Calculated properties

Mn5GaS8 (F-43m)
functional: DFT (r2SCAN)
real part ε1 of the complex permittivity for 633 nm light: 3.0
ε2 at 633 nm: 4.0

Sc3Ir2Ag (P4/mmm)
functional: DFT (r2SCAN)
formation enthalpy: -0.86 eV atom⁻¹